{"compound": "AgAuF8", "space_group": "P-1", "method": "DFT-PBE", "unit-cell volume [Å³]": 161.3, "number of atoms in the cell": 10}
{"compound": "Zr2Ti2CoIrSi4", "space_group": "C222", "method": "MACE-MPA-0 (machine-learned potential)", "unit-cell volume [Å³]": 309.0, "number of formula units Z": 2}
{"compound": "TeS2O8", "space_group": "C2", "method": "r²SCAN+rVV10", "unit-cell volume [Å³]": 291.1, "number of formula units Z": 2}
{"compound": "SrCuSeF", "space_group": "P4/nmm", "method": "DFT-HSE06", "unit-cell volume [Å³]": 147.4, "number of atoms in the cell": 8}
{"compound": "Mn11Pb8", "space_group": "Pnma", "method": "DFT-r2SCAN", "unit-cell volume [Å³]": 1608, "number of formula units Z": 4, "volume per atom [Å³]": 21.16}
{"compound": "PuCl3", "space_group": "P63/m", "method": "CHGNet 0.3.0 (machine-learned potential)", "unit-cell volume [Å³]": 207.8, "number of atoms in the cell": 8}
{"compound": "Bi4AsO4I", "space_group": "C2/m", "method": "DFT-r2SCAN", "unit-cell volume [Å³]": 407.3, "number of atoms in the cell": 20, "volume per atom [Å³]": 20.36}
{"compound": "demicheleite-(Cl) (BiSCl)", "method": "DFT-PBE", "remark": "it relaxed far from the starting structure", "unit-cell volume (Z = 4) [Å³]": 360.8}
{"compound": "TiTaNi2Al4", "space_group": "Pmm2", "method": "RPBE", "unit-cell volume (8 atoms) [Å³]": 119.6}
{"compound": "ordered HgSe0.5Te0.5", "space_group": "P3m1", "method": "DFT-r2SCAN", "unit-cell volume [Å³]": 522.4, "number of atoms in the cell": 16, "volume per atom [Å³]": 32.65}
{"compound": "ZrCoP", "space_group": "F-43m", "method": "DFT-PBEsol", "unit-cell volume (12 atoms) [Å³]": 179.4}
{"compound": "K2MgGeSe4", "space_group": "I-42m", "method": "r²SCAN+rVV10", "unit-cell volume [Å³]": 421.9, "number of atoms in the cell": 16, "volume per atom [Å³]": 26.37}
{"compound": "ordered Ga0.5In0.5As", "space_group": "R-3m", "method": "SOGGA", "unit-cell volume (hexagonal axes, 12 atoms) [Å³]": 243.1, "volume per atom [Å³]": 20.26}
{"compound": "3R-NbSe2", "space_group": "R3m", "method": "r²SCAN+rVV10", "unit-cell volume (hexagonal axes) [Å³]": 203.0, "number of formula units Z": 3}
{"compound": "BaPd2Ge2", "space_group": "I4/mmm", "method": "DFT-PBE", "unit-cell volume [Å³]": 224.9, "number of atoms in the cell": 10, "volume per atom [Å³]": 22.49}
{"compound": "Cd2SiO4", "space_group": "Pnma", "method": "r²SCAN+rVV10", "unit-cell volume [Å³]": 426.7, "number of atoms in the cell": 28}